Within r2SCAN, Ba4ZnGa3 (Pmm2) is found to have an energy above hull of 31 meV/atom, a cohesive energy of 2.66 eV/atom, a states at Fermi level of 0.77 per eV per atom, an unenhanced Sommerfeld coefficient of 14.48 mJ/(mol K²) and a density of 4.95 g/cm³.
Within r2SCAN, YPd3 (I4/mmm) is found to have an energy above hull of 44 meV/atom, a cohesive energy of 4.94 eV/atom, a states at Fermi level of 0.43 per eV per atom, an unenhanced Sommerfeld coefficient of 4.08 mJ/(mol K²) and a density of 9.82 g/cm³. As measured, YPd3 (Pm-3m) has a Sommerfeld coefficient of 3.5 mJ/(mol K²).